compound, symmetry, method, remark, result
trigonal Tl₄Ga₄Se₇Te, P3m1, r²SCAN+D3(BJ), -, cell volume V 450.8 Å³; number of formula units Z 1
orthorhombic Ba₃SrIr₈Cu₂Sb₆, Fmm2, PET-OMat-S (machine-learned potential), -, cell volume V 1770 Å³; number of formula units Z 4; volume per atom 22.12 Å³
NaPb2MnF11, C2/m, r²SCAN+U, -, cell volume V (Z = 2) 457.2 Å³
triclinic GaPTe₂Se₂, P1, PET-OMAD-S (machine-learned potential), doubtful: it relaxed to a cell whose proportions differ from the given one's by over 8%, cell volume V (Z = 1) 166.3 Å³; volume per atom 27.72 Å³